First-principles data

| Formula | Space group | Theory | Result |
|---|---|---|---|
| Rb2TlInO4 | P2/m, No. 10 | MACE-MPA-0 (machine-learned potential) | unit-cell volume 134.7 Å³; number of formula units Z 1 |
| TaC | P63/mmc | DFT-PBEsol | cell volume (Z = 2) 51.62 Å³ |